We ran PBEsol on intermetallic Pt3Cu2Al [Cmmm, No. 65] and found that its unit-cell volume (24 atoms) is 323.6 Å³.
We ran PET-MAD-S 1.6 (machine-learned potential) on RbCs2AsF6 [Fm-3m, No. 225] and found that its unit cell volume is 837.2 Å³ and its number of formula units Z is 4.
We ran r²SCAN on RhBaTeO6 [P312, No. 149] and found that its cell volume V (9 atoms) is 137.7 Å³ and its volume per atom is 15.30 Å³.
When intermetallic NbMo2Al9 [Fmmm, No. 69] is calculated with r²SCAN, the volume of the unit cell (Z = 4) is 728.8 Å³.
When LaCsSTe [R3m, No. 160] is calculated with r²SCAN, the cell volume (hexagonal axes) is 455.2 Å³ and the number of formula units Z is 3.
When In2AsSb [Cm, No. 8] is calculated with PET-OMat-S (machine-learned potential), the conventional cell volume (8 atoms) is 265.1 Å³.
We ran PBEsol on Zr6PdGa [Pm-3] and found that its conventional cell volume (8 atoms) is 157.9 Å³.
When Hf3ZrO8 (hafnium zirconium oxide) [P-42m, No. 111] is calculated with PET-OMAD-S (machine-learned potential), the unit cell volume (12 atoms) is 131.1 Å³.
When intermetallic LiPt3 [Pm-3m, No. 221] is calculated with PET-OMat-S (machine-learned potential), the cell volume V is 58.16 Å³ and the number of atoms in the cell is 4.
We ran r²SCAN on Ba4Mg3Sn20 [R3m] and found that its cell volume (hexagonal axes, 81 atoms) is 2722 Å³.
When IrGe2 (iridium germanide) [Pnnm, No. 58] is calculated with GAM, the unit cell volume (6 atoms) is 107.2 Å³.
When intermetallic Pt9CdIn2 [P-3m1, No. 164] is calculated with HSE06, the cell volume V (12 atoms) is 192.4 Å³.
When BaCu9P2 (barium copper phosphide) [I4/mmm, No. 139] is calculated with r²SCAN, the conventional cell volume (Z = 8) is 1416 Å³.
When beta-BiCsS2 is calculated with r²SCAN+rVV10, the unit cell volume is 532.0 Å³ and the number of formula units Z is 4.
When GaHgAsTe [Cm, No. 8] is calculated with r²SCAN, the unit-cell volume is 228.2 Å³ and the number of atoms in the cell is 8.
When In5P3As2 [Imm2] is calculated with PBE, the cell volume V is 549.8 Å³ and the number of atoms in the cell is 20.